- CoTi₅ (P6₃/mmc): r2SCAN electric field gradient Vzz at Co 1.98 ×10²¹ V/m², η of the EFG at Co 0.00, magnitude of the Co quadrupole coupling constant 20.1 MHz, frequency of the uppermost Co NQR line 4.31 MHz
- Ag5GaAl2 (Immm): r2SCAN electric field gradient Vzz at Ga -4.52 ×10²¹ V/m², η of the EFG at Ga 0.73, magnitude of the Ga quadrupole coupling constant 18.7 MHz, frequency of the uppermost Ga NQR line 10.1 MHz, electric field gradient Vzz at Al -1.13 ×10²¹ V/m², η of the EFG at Al 0.80
- ZrNi6Ga (P4/mmm): r2SCAN electric field gradient Vzz at Zr 1.56 ×10²¹ V/m², η of the EFG at Zr 0.00, magnitude of the Zr quadrupole coupling constant 6.65 MHz, frequency of the uppermost Zr NQR line 1.99 MHz, electric field gradient Vzz at Ga -0.50 ×10²¹ V/m², η of the EFG at Ga 0.00
- SnCu₂Pd₆ (C2/m): r2SCAN electric field gradient Vzz at Cu -1.37 ×10²¹ V/m², η of the EFG at Cu 0.40, magnitude of the Cu quadrupole coupling constant 7.30 MHz, frequency of the uppermost Cu NQR line 3.75 MHz, electric field gradient Vzz at Sn -8.04 ×10²¹ V/m², η of the EFG at Sn 0.20
- Ga₇Ag₂Pd₂ (C2/m): r2SCAN electric field gradient Vzz at Ag 3.79 ×10²¹ V/m², η of the EFG at Ag 0.53
- GaHf₄MgC₂ (P-6m2): r2SCAN electric field gradient Vzz at Mg -2.70 ×10²¹ V/m², η of the EFG at Mg 0.00, magnitude of the Mg quadrupole coupling constant 13.0 MHz, frequency of the uppermost Mg NQR line 3.89 MHz, electric field gradient Vzz at Ga -17.1 ×10²¹ V/m², η of the EFG at Ga 0.00
- vacancy-ordered double perovskite Tl2ZrCl6 (Fm-3m): r2SCAN+rVV10 electric field gradient Vzz at Tl 0.00 ×10²¹ V/m², electric field gradient Vzz at Zr 0.00 ×10²¹ V/m², electric field gradient Vzz at Cl 2.69 ×10²¹ V/m², η of the EFG at Cl 0.00, magnitude of the Cl quadrupole coupling constant 5.32 MHz, frequency of the uppermost Cl NQR line 2.66 MHz
- SnPdP (P2₁/c): r2SCAN electric field gradient Vzz at Sn 9.79 ×10²¹ V/m², η of the EFG at Sn 0.50, electric field gradient Vzz at P 5.87 ×10²¹ V/m², η of the EFG at P 0.26
- BiPt₄Ca (F-43m): r2SCAN electric field gradient Vzz at Ca 0.00 ×10²¹ V/m², electric field gradient Vzz at Bi 0.00 ×10²¹ V/m²
- ZrTlRbTe₃ (P2₁/m): r2SCAN+rVV10 electric field gradient Vzz at Rb 3.19 ×10²¹ V/m², η of the EFG at Rb 0.70, magnitude of the Rb quadrupole coupling constant 10.3 MHz, frequency of the uppermost Rb NQR line 5.56 MHz, electric field gradient Vzz at Tl -6.64 ×10²¹ V/m², η of the EFG at Tl 0.51
- InPt₃Mg₂Ca₃ (Amm2): r2SCAN electric field gradient Vzz at Mg -0.69 ×10²¹ V/m², η of the EFG at Mg 0.78, magnitude of the Mg quadrupole coupling constant 3.33 MHz, frequency of the uppermost Mg NQR line 0.913 MHz, electric field gradient Vzz at In -4.39 ×10²¹ V/m², η of the EFG at In 0.83
- Au₄MgSc₂Y (R-3m): r2SCAN electric field gradient Vzz at Mg -0.40 ×10²¹ V/m², η of the EFG at Mg 0.00, magnitude of the Mg quadrupole coupling constant 1.91 MHz, frequency of the uppermost Mg NQR line 0.572 MHz